r²SCAN, for the best-conducting or the mean polarisation gives ScNb2C3 [P-3m1] (remark: above a zero of ε1 at 1.43 eV that is too damped to count) a lowest plasmon energy for the electric field along the most conductive direction or averaged over directions of 21.92 eV. r²SCAN+U predicts that TcFeSr$_{2}$O$_{6}$ [I4/m, tetragonal] has a ⟨V$_{Bader}$⟩(Sr) of 15.6 Å^3, a ⟨V$_{Bader}$⟩(Fe) of 7.3 Å^3, a ⟨V$_{Bader}$⟩(Tc) of 9.2 Å^3 and a ⟨V$_{Bader}$⟩(O) of 12.3 Å^3. DFT (r2SCAN) predicts that Sn$_{3}$Yb$_{5}$ [I4/mcm, tetragonal] has a magnetic moment of 0.02 μ_B/atom. r²SCAN+U predicts that the monoclinic MnGeO$_{3}$(001) surface (O termination above O and O, from the bulk band edges) has an E$_{vac}$ − E$_{VBM}$ of 5.86 eV. DFT (r2SCAN) gives NaCaB5O9 [P21/c] a stiffness coefficient c$_{46}$ of 6.9 GPa. DFT (r2SCAN) gives Sn$_{3}$ZnNa$_{2}$ [Cm, monoclinic] a ρλ along the worst axis of 78.8 ×10⁻¹⁶ Ω m². DFT-PBEsol gives AlKSe$_{2}$ [C2, monoclinic] a formation energy of -1.08 eV per atom. r²SCAN+rVV10 predicts that RuCaF$_{6}$ [C2/m, monoclinic] has a magnetic moment of 0.00 μ_B/atom.